First-principles data

According to r²SCAN+rVV10, CeCsSe₂ in P6₃/mmc has a magnetic moment of 0.00 μB/formula unit. According to r2SCAN meta-GGA, Al₄Ta₁₁ in P4₂/mnm has a magnetic moment of 0.00 μB/formula unit. According to r2SCAN meta-GGA, o-CsCu₅S₃ has a magnetic moment of 0.00 μB/formula unit. At the r²SCAN+rVV10 level, As₂BaPd₃Te₂ in R-3m shows a magnetic moment of 0.00 μB/formula unit. According to r2SCAN meta-GGA, CaGe₂Hf in P2₁/m has a magnetic moment of 0.00 μB/formula unit. At the r²SCAN+rVV10 level, Be₃La₂Ru₂ in P-3m1 shows a magnetic moment of 0.00 μB/formula unit. According to r2SCAN meta-GGA, Bi₄CaTi₃ in Fmmm has a magnetic moment of 0.00 μB/formula unit. According to HSE06 hybrid DFT, α-MnTe in P63/mmc has a magnetic moment of 0.00 μB/formula unit.